We ran r2SCAN on Pd2 Pt1 Ta1 in I4/mmm and found that its R(450 nm) is 57 %, its R(550 nm) is 53 %, its R(633 nm) is 52 % and its R(650 nm) is 51 %. We ran r2SCAN on Sc5Ag4Au in P4/mmm and found that its R(450 nm) is 37 %, its R(550 nm) is 30 %, its R(633 nm) is 44 % and its R(650 nm) is 47 %. When Mg4Bi in I4/m is calculated with r2SCAN, the R(450 nm) is 76 %, the R(550 nm) is 78 %, the R(633 nm) is 76 % and the R(650 nm) is 76 %. When N2 Sb3 Sr7 in I4/mmm is calculated with r2SCAN+rVV10, the R(450 nm) is 30 %, the R(550 nm) is 25 %, the R(633 nm) is 21 % and the R(650 nm) is 20 %. We ran r2SCAN on Cr2RhB2 in Immm and found that its R(450 nm) is 54 %, its R(550 nm) is 61 %, its R(633 nm) is 53 % and its R(650 nm) is 53 %. When Co2 N1 Ru1 Zn1 in P4/mmm is calculated with r2SCAN, the R(450 nm) is 44 %, the R(550 nm) is 56 %, the R(633 nm) is 59 % and the R(650 nm) is 59 %. We ran r2SCAN on C1 N1 Ti6 in P-31c and found that its R(450 nm) is 47 %, its R(550 nm) is 51 %, its R(633 nm) is 56 % and its R(650 nm) is 56 %. We ran r2SCAN on CaNiGa4 in Cmcm and found that its R(450 nm) is 61 %, its R(550 nm) is 66 %, its R(633 nm) is 68 % and its R(650 nm) is 68 %. When Ca1 Cu1 Zn3 in Cmcm is calculated with r2SCAN, the R(450 nm) is 64 %, the R(550 nm) is 62 %, the R(633 nm) is 67 % and the R(650 nm) is 68 %. We ran r2SCAN on Ag4 Au4 Ga1 in I4/mmm and found that its R(450 nm) is 57 %, its R(550 nm) is 77 %, its R(633 nm) is 85 % and its R(650 nm) is 86 %. We ran r2SCAN on Ir1 La2 Zn1 in P2_1/m and found that its R(450 nm) is 44 %, its R(550 nm) is 46 %, its R(633 nm) is 54 % and its R(650 nm) is 55 %. We ran r2SCAN on Al2 Ba1 Cu2 in I4/mmm and found that its R(450 nm) is 61 %, its R(550 nm) is 57 %, its R(633 nm) is 63 % and its R(650 nm) is 62 %.